Simulation summary

Task: estimate the r2SCAN result for Sr2Au4AlSn3 in P-4m2.
Answer: size of the Al NMR quadrupolar coupling C_Q 4.70 MHz and highest Al NQR frequency 1.41 MHz

Q: What does r2SCAN give for Al4Ga2LaNi in P4/mmm?
A: The size of the Ni NMR quadrupolar coupling C_Q is 0.917 MHz, the highest Ni NQR frequency is 0.459 MHz, the V_zz(Ga) is 0.37 ×10²¹ V/m², the EFG asymmetry parameter η at the Ga site is 0.00, the size of the Ga NMR quadrupolar coupling C_Q is 1.54 MHz and the highest Ga NQR frequency is 0.768 MHz.

Q: What does r2SCAN give for InMgS4Sc in Imma?
A: The size of the Sc NMR quadrupolar coupling C_Q is 4.18 MHz, the highest Sc NQR frequency is 0.871 MHz, the V_zz(In) is -3.38 ×10²¹ V/m², the EFG asymmetry parameter η at the In site is 0.91, the size of the In NMR quadrupolar coupling C_Q is 63.1 MHz and the highest In NQR frequency is 9.78 MHz.

Q: What does r2SCAN give for Al4Au3La2Ti in P-4m2?
A: The size of the Ti NMR quadrupolar coupling C_Q is 16.9 MHz and the highest Ti NQR frequency is 3.62 MHz.

Task: estimate the r2SCAN+rVV10 result for HgI2N2 in C2/m.
Answer: size of the I NMR quadrupolar coupling C_Q 200 MHz and highest I NQR frequency 54.8 MHz

Q: What does r2SCAN give for Al2Co2Fe2HfTi in P-4m2?
A: The size of the Co NMR quadrupolar coupling C_Q is 1.28 MHz and the highest Co NQR frequency is 0.274 MHz.

Q: What does r2SCAN+rVV10 give for SrCeAs2 in P63/mmc?
A: The size of the As NMR quadrupolar coupling C_Q is 21.0 MHz and the highest As NQR frequency is 10.5 MHz.

Task: estimate the r2SCAN result for Ag2AlBaZn in Imm2.
Answer: size of the Zn NMR quadrupolar coupling C_Q 8.69 MHz, highest Zn NQR frequency 2.50 MHz, V_zz(Al) -1.40 ×10²¹ V/m², EFG asymmetry parameter η at the Al site 0.81, size of the Al NMR quadrupolar coupling C_Q 4.98 MHz and highest Al NQR frequency 1.36 MHz

Q: What does r2SCAN give for AcScGa2O6 in R-3?
A: The size of the O NMR quadrupolar coupling C_Q is 2.43 MHz and the highest O NQR frequency is 0.647 MHz.

Q: What does r2SCAN+rVV10 give for Ba3S6UZr in R-3c?
A: The size of the Zr NMR quadrupolar coupling C_Q is 38.6 MHz, the highest Zr NQR frequency is 11.6 MHz, the V_zz(S) is -1.22 ×10²¹ V/m², the EFG asymmetry parameter η at the S site is 0.71, the size of the S NMR quadrupolar coupling C_Q is 2.05 MHz and the highest S NQR frequency is 1.11 MHz.

Q: What does r2SCAN give for H4KMgRb in Cmcm?
A: The size of the K NMR quadrupolar coupling C_Q is 0.384 MHz, the highest K NQR frequency is 0.203 MHz, the V_zz(Mg) is -0.92 ×10²¹ V/m², the EFG asymmetry parameter η at the Mg site is 0.00, the size of the Mg NMR quadrupolar coupling C_Q is 4.44 MHz and the highest Mg NQR frequency is 1.33 MHz.

Task: estimate the r2SCAN+rVV10 result for Cs2RbAg3Sb2 in R-3m.
Answer: size of the Sb NMR quadrupolar coupling C_Q 63.8 MHz and highest Sb NQR frequency 19.1 MHz

Task: estimate the r2SCAN result for Ga5MnZr in P4/mmm.
Answer: size of the Mn NMR quadrupolar coupling C_Q 15.5 MHz and highest Mn NQR frequency 4.65 MHz

Task: estimate the r2SCAN+rVV10 result for NaCa2ScTe4 in P2/m.
Answer: size of the Sc NMR quadrupolar coupling C_Q 9.99 MHz and highest Sc NQR frequency 2.14 MHz

Q: What does r2SCAN give for MgO4Ru in P2_1/c?
A: The size of the Ru NMR quadrupolar coupling C_Q is 147 MHz and the highest Ru NQR frequency is 39.8 MHz.

Q: What does r2SCAN give for La2MgCu4Ga3 in P-4m2?
A: The size of the Mg NMR quadrupolar coupling C_Q is 4.87 MHz and the highest Mg NQR frequency is 1.46 MHz.

Task: estimate the r2SCAN+rVV10 result for BrCs4IO in P2_1/m.
Answer: size of the I NMR quadrupolar coupling C_Q 66.4 MHz, highest I NQR frequency 17.9 MHz, V_zz(Br) -3.20 ×10²¹ V/m², EFG asymmetry parameter η at the Br site 0.03, size of the Br NMR quadrupolar coupling C_Q 23.9 MHz and highest Br NQR frequency 12.0 MHz

Task: estimate the r2SCAN+U result for BaCo2F8Zn in P-1.
Answer: size of the Zn NMR quadrupolar coupling C_Q 11.2 MHz, highest Zn NQR frequency 3.03 MHz, V_zz(Co) 6.45 ×10²¹ V/m², EFG asymmetry parameter η at the Co site 0.73, size of the Co NMR quadrupolar coupling C_Q 65.5 MHz and highest Co NQR frequency 13.2 MHz

Q: What does r2SCAN+rVV10 give for cotunnite-type barium bromide chloride?
A: The size of the Br NMR quadrupolar coupling C_Q is 33.7 MHz, the highest Br NQR frequency is 16.9 MHz, the V_zz(Cl) is 1.79 ×10²¹ V/m², the EFG asymmetry parameter η at the Cl site is 0.01, the size of the Cl NMR quadrupolar coupling C_Q is 3.53 MHz and the highest Cl NQR frequency is 1.76 MHz.

Task: estimate the r2SCAN result for Cu2MgSi2Sr in P-3m1.
Answer: size of the Mg NMR quadrupolar coupling C_Q 2.20 MHz, highest Mg NQR frequency 0.660 MHz, V_zz(Cu) 3.46 ×10²¹ V/m², EFG asymmetry parameter η at the Cu site 0.00, size of the Cu NMR quadrupolar coupling C_Q 18.4 MHz and highest Cu NQR frequency 9.20 MHz

Q: What does r2SCAN give for Cu3Pd4Ta in I4/mmm?
A: The size of the Pd NMR quadrupolar coupling C_Q is 89.4 MHz and the highest Pd NQR frequency is 25.0 MHz.

Q: What does r2SCAN give for CuLiPaS3 in P2_1/m?
A: The size of the Cu NMR quadrupolar coupling C_Q is 1.90 MHz and the highest Cu NQR frequency is 0.985 MHz.

Task: estimate the r2SCAN result for B2Ti2V in Immm.
Answer: size of the V NMR quadrupolar coupling C_Q 8.77 MHz, highest V NQR frequency 1.83 MHz, V_zz(B) 0.40 ×10²¹ V/m², EFG asymmetry parameter η at the B site 0.03, size of the B NMR quadrupolar coupling C_Q 0.389 MHz and highest B NQR frequency 0.195 MHz

Q: What does r2SCAN+U give for BiCrO6U in P-31c?
A: The size of the Cr NMR quadrupolar coupling C_Q is 2.11 MHz, the highest Cr NQR frequency is 1.05 MHz, the V_zz(O) is -4.12 ×10²¹ V/m², the EFG asymmetry parameter η at the O site is 0.78, the size of the O NMR quadrupolar coupling C_Q is 2.55 MHz and the highest O NQR frequency is 0.700 MHz.